Computed values

compound & space group & case & theory & remark & result \\
\hline
Ba3Er2Cu2PtO10 & C2/m & - & DFT (r2SCAN) & - & nearest neighbours (Cu–O) 1.94 Å; nearest neighbours (Pt–O) 2.01 Å; nearest neighbours (Er–O) 2.23 Å; nearest neighbours (Ba–O) 2.50 Å \\
Cs7KTl4Mn4Br12Cl12 & Cm & - & r2SCAN+rVV10 & - & density 4.39 g/cm³; energy above competing phases 55 meV/atom; cohesive energy 3.18 eV/atom \\
Ca3Pd7Zn2 & R-3m & - & DFT (r2SCAN) & - & electron phonon coupling lambda 0.17; three lowest branches share of lambda 19 %; superconducting temperature 0.00 K; superconducting temperature anisotropic 0.00 K; Sommerfeld coefficient with phonon enhancement 11 mJ/(K² mol of formula units); states of both spins at Fermi level 0.33 per eV per atom \\
LiThAlSi2 & I-4m2 & - & DFT (r2SCAN) & - & mean Bader basin volume (Li) 3.2 Å³; mean Bader basin volume (Th) 23.8 Å³; mean Bader basin volume (Al) 10.7 Å³; mean Bader basin volume (Si) 27.3 Å³ \\
Ba4PuN5 & I4 & - & DFT (r2SCAN) & - & energy above hull 30 meV/atom; cohesive energy 4.37 eV/atom; density 7.08 g/cm³; formation energy with spin-orbit coupling -0.884 eV/atom \\
MgIn2GeO6 & R3 & - & hybrid DFT (HSE06) & - & calculated band gap 3.76 eV \\
ZnIn3AsSe4 & P1 & - & r2SCAN + spin-orbit coupling & - & undoped Seebeck coefficient (600 K) -711 μV/K; undoped Seebeck coefficient (900 K) -464 μV/K \\
K2PtCl4 & P4/mmm & mobile electrons & r2SCAN + spin-orbit coupling & - & Seebeck coefficient at 900 K (doping 1e+18 per cm³) -686 μV/K; Seebeck coefficient at 900 K (doping 1e+19 per cm³) -488 μV/K; Seebeck coefficient at 900 K (doping 1e+20 per cm³) -292 μV/K; Seebeck coefficient at 900 K (doping 1e+21 per cm³) -111 μV/K \\
MnMoF5 & C2/c & - & r2SCAN+U & without LO-TO splitting & highest zone-center phonon frequency 604 cm-1 \\
Ta8Nb3W2 & P-1 & - & DFT (r2SCAN) & - & resistivity times mean free path along worst axis 8.98 ×10⁻¹⁶ Ω m² \\
C12H14Br2SiZr & C2/c & - & r2SCAN+rVV10 & - & field gradient Vzz (Br) 17.5 ×10²¹ V/m²; field gradient's asymmetry (Br) 0.71; quadrupole coupling size (Br) 130 MHz; highest NQR line (Br) 70.5 MHz \\
Sc3Co2Pd (110) & P4/mmm & film thickness 8.9 Å & DFT (r2SCAN) & - & surface energy 1.72 J/m2 \\
La2Rh4Ga3Al & P-4m2 & - & DFT (r2SCAN) & - & shear modulus 34.1 GPa; Young's modulus 93.8 GPa; Poisson ratio 0.37; density 8.17 g/cm³; hydrostatic bulk modulus 124 GPa; universal anisotropy index 0.05 \\
Y3CuO & Cmcm & (100) surface, 3.6 Å film & BEEF-vdW & - & calculated band gap 0.00 eV \\
Sb2Te3 & P-3m1 & - & r2SCAN+rVV10 & - & distance to the next valence band 1.05 eV \\
BiZnO2Cl & P2_1/m & - & r2SCAN shifted to the HSE06 gap + spin-orbit coupling & - & onset of direct absorption at 1 per μm 4.70 eV; calculated onset above band gap 0.40 eV; onset of direct absorption at 10 per μm 4.79 eV; direct absorption at 589 nm 0.00 per μm; efficiency of an ideal solar cell 0.5 μm thick by direct absorption 0.0 % \\